Calculated properties

## RhAg3Zn4 (P4/mmm)
SevenNet-l3i5 (machine-learned potential) results
lowest q = 0 optical phonon frequency ν_opt (minus sign if imaginary): 43.21 1/cm

## CaRhSi (P4/nmm)
HSE06 hybrid DFT results
lowest q = 0 optical phonon frequency ν_opt (minus sign if imaginary): 162.8 1/cm

## TaNb2Mo3 (P4/mmm)
DFT (PBEsol) results
lowest q = 0 optical phonon frequency ν_opt (minus sign if imaginary): 77.02 1/cm
e-ph resistivity at room temperature (I ∥ ab): 4.253 uOhm cm
c-axis resistivity due to electron-phonon scattering at room temperature: 5.120 uOhm cm
e-ph coupling constant: 0.271
mean free path of electrons at room temperature: 15.67 nm

## W2B (tungsten hemiboride) (I4/mcm), +4.5% strain along [100], no Poisson relaxation
PET-OMAD-S (machine-learned potential) results
lowest q = 0 optical phonon frequency ν_opt (minus sign if imaginary): 26.63 1/cm